First-principles data

At the hybrid DFT (HSE06) level, TlNpS2Cl [P21/m] shows a computed least direct gap of 2.19 eV. According to hybrid DFT (HSE06), rhombohedral CsLiGa$_{2}$H$_{8}$ [R$\bar{3}$] has a computed least direct gap of 6.31 eV and a computed band gap with spin-orbit coupling of 6.14 eV. According to hybrid DFT (HSE06), cubic AgAl$_{5}$Te$_{8}$ [F$\bar{4}$3m] has a computed least direct gap of 0.81 eV, a computed band gap with spin-orbit coupling of 0.54 eV and a computed least direct gap with spin-orbit coupling of 0.60 eV. According to hybrid DFT (HSE06), monoclinic Tl$_{2}$CeYS$_{4}$ [P2/m] has a computed least direct gap of 2.49 eV. At the DFT (r2SCAN) level, monoclinic Sr$_{2}$(PO$_{4}$)I [P2$_{1}$/c] shows a computed least direct gap of 4.95 eV and a computed band gap with spin-orbit coupling of 4.69 eV. At the hybrid DFT (HSE06) level, Na2HgGeS4 [I-4] shows a computed least direct gap of 2.94 eV, a computed band gap with spin-orbit coupling of 2.94 eV and a computed least direct gap with spin-orbit coupling of 2.94 eV. At the hybrid DFT (HSE06) level, TaFeAs [F-43m] shows a computed least direct gap of 2.56 eV, a computed band gap with spin-orbit coupling of 1.68 eV and a computed least direct gap with spin-orbit coupling of 2.53 eV. At the r²SCAN+rVV10 level, monoclinic Zn$_{2}$MnTe$_{3}$ [Cc] shows a computed least direct gap of 2.10 eV and a computed band gap with spin-orbit coupling of 1.73 eV.